{"formula": "rocksalt sodium hydride", "xc": "r2SCAN", "unit-cell volume (Z = 4) [Å³]": 110.6}
{"formula": "GaVO₄ (gallium vanadate)", "sg": "C2/m", "xc": "r2SCAN", "unit-cell volume [Å³]": 272.5, "number of formula units Z": 4}
{"formula": "SrBaSSe", "sg": "R3m", "xc": "SevenNet-l3i5 (machine-learned potential)", "unit-cell volume (hexagonal axes) [Å³]": 389.6, "number of formula units Z": 3}
{"formula": "ordered Hf₀.₅Zr₀.₅O₂", "sg": "P-4m2", "xc": "LDA", "unit-cell volume [Å³]": 64.24, "number of atoms in the cell": 6, "volume per atom [Å³]": 10.71}
{"formula": "MgHgZn₂Te₄", "sg": "Ama2", "xc": "PET-OMAD-S+D3(BJ) (machine-learned potential)", "unit-cell volume [Å³]": 950.7, "number of formula units Z": 4}
{"formula": "LaTaN₂O", "sg": "Pmc2₁", "xc": "r2SCAN", "unit-cell volume (Z = 2) [Å³]": 133.4, "volume per atom [Å³]": 13.34}
{"formula": "LaCoAl", "sg": "Pbcm", "xc": "r²SCAN+rVV10", "unit-cell volume (12 atoms) [Å³]": 233.9}
{"formula": "HfSi₃O₈", "sg": "Immm", "xc": "SevenNet-l3i5 (machine-learned potential)", "unit-cell volume (24 atoms) [Å³]": 221.1}